Calculated properties

I-42d ZnGeAs2(100) on I-42d MgSiAs2(100), fit 3 by r2SCAN+rVV10 with HSE06 band edges (remark: not checked against measurements) -> Ev(film) - Ev(substrate) 0.70 eV, Ec(film) - Ec(substrate) -0.03 eV
RbAuCl4 [P21/c] by DFT-PBEsol -> mean distance d_avg of the 9 nearest atoms from the Rb site 3.415 Å